Calculated properties

Dy3NpRb3S8 (R-3m) by r2SCAN+rVV10 -> mean Bader basin volume (Rb) 27.9 Å³, mean Bader basin volume (Dy) 15.8 Å³, mean Bader basin volume (Np) 19.0 Å³, mean Bader basin volume (S) 33.0 Å³
Ca2Ir4ZnGa3 (P-4m2), neutral Zn-on-Ca antisite, 30-atom cell, from the pure elements by HSE06 hybrid DFT (remark: doubtful: it includes the strain energy of another functional's geometry) -> formation energy 2.4 eV
CsKP2Zn2 (P-3m1) by PET-OMat-S (machine-learned potential) -> lowest optical phonon at the zone centre (negative if imaginary) 44.16 cm⁻¹
Ag2Ba2CeSe5 (C2/m) by r2SCAN+rVV10 -> electron effective mass 18.00 electron masses
amorphous SiO2/largely crystalline HfO2 with an oxide layer of Pr, at 10.9×10¹⁴ cations/cm² by r2SCAN with HSE06's opening (remark: a learned potential made the glass; this method failed its lab check; 4f levels left out) -> calculated slab gap 4.835 eV
S5SnY6 (C2/m), 119Sn Mössbauer resonance by r2SCAN meta-GGA -> isomer shift against CaSnO3 or SnO2 (Sn) 1.90 mm/s, quadrupole splitting (Sn) -0.07 mm/s
F12P4Pt (I-43m) by r2SCAN + SOC -> r2SCAN gap with the coupling 5.48 eV
Cr2O5 (Pmmn), double counting: following, bands: r2scan, kelvin: 300 by r2SCAN+DMFT at 300 K -> magnetic ions' share of the states at the poorer edge of the gap by DMFT, taken as 0 if there is no gap or a wide band sets it 0.00 %
CuNi2Zr2 (Immm) by r2SCAN meta-GGA -> field gradient Vzz (Zr) -1.72 ×10²¹ V/m², field gradient's asymmetry (Zr) 0.72, quadrupole coupling size (Zr) 7.31 MHz, highest NQR line (Zr) 2.02 MHz, field gradient Vzz (Ni) 5.08 ×10²¹ V/m², field gradient's asymmetry (Ni) 0.36
AgCeF6Mn (P-31c) by r2SCAN+U -> mean Bader basin volume (Ag) 21.0 Å³, mean Bader basin volume (Ce) 19.1 Å³, mean Bader basin volume (Mn) 10.2 Å³, mean Bader basin volume (F) 15.3 Å³
PdSeO3 (P21/m), interstitial H by HSE06 hybrid DFT -> transition level above valence band (+1/0) 1.20 eV, transition level below conduction band (+1/0) 1.64 eV, transition level above valence band (0/-1) 2.60 eV, transition level below conduction band (0/-1) 0.24 eV
AuBa2Sr6 (Fm-3m) by r2SCAN meta-GGA -> calculated band gap 0.0 eV